| compound | symmetry | functional | width of the hyperbolic frequency range [eV] | mean ε2 over 800–2500 nm (interband only, no Drude term) |
|---|---|---|---|---|
| Ba2Zn3In4Ge | No. 115 | DFT (r2SCAN) | 0.00 | 37 |